| Compound | Space group | experiment | Theory | Remark | E_form [eV per atom] |
|---|---|---|---|---|---|
| V2MoAl | #131 | - | LDA | - | -0.2 |
| Pt5Zn3 | Pbam | - | r2SCAN | - | -0.5 |
| Ba2Ru2Ge2C | #12 | - | r2SCAN | - | -0.5 |
| Co2PdNi6 | #12 | - | PBEsol | - | 0.0 |
| Ti2Si3C5 | #160 | - | MS2 | doubtful: it includes the strain energy of another functional's geometry | -0.1 |
| Hg8Te | #83 | - | r2SCAN+rVV10 | - | 0.0 |
| Y2Ru3Ir | #166 | - | r2SCAN | - | -0.5 |
| RbAcSeS | #160 | - | r2SCAN+rVV10 | - | -2.1 |
| AgAlTe2 | #38 | - | PBEsol | doubtful: it relaxed to a cell whose proportions differ from the given one's by over 8% | -0.2 |
| Y6MnSn2 | P-62m | - | r2SCAN | - | -0.5 |
| CuZn2AlS4 | #82 | - | r2SCAN | - | -1.0 |
| BaMg3Zn | P21/m | - | r2SCAN | - | -0.1 |
| Ba5In5Si | #187 | - | r2SCAN | - | -0.5 |
| BAlPSb | #115 | - | PET-OMAD-S (machine-learned potential) | - | 0.1 |
| LuInO2F2 | #7 | - | WC | doubtful: it includes the strain energy of another functional's geometry | -3.0 |
| K2U2O7 | #14 | K2U2O7 (R-3m): formation enthalpy = -3250.5 kJ/mol (298.15 K, solution calorimetry) | r2SCAN | - | -3.1 |
| Ac2AsH2I | #164 | - | r2SCAN | - | -1.3 |
| SrRuB | #129 | - | r2SCAN | - | -0.3 |
| InGeTe3 | #148 | - | MACE-MPA-0+D3(BJ) (machine-learned potential) | - | -0.2 |
| V7W | #229 | - | r2SCAN | - | 0.0 |
| BeGeAsP | #24 | - | r2SCAN | - | -0.3 |
| Pd2CuHg | #123 | - | r2SCAN | - | -0.2 |
| NaRhPtSi | #63 | - | r2SCAN | - | -0.6 |
| YHSe2 | #11 | - | r2SCAN+D3(BJ) | - | -1.4 |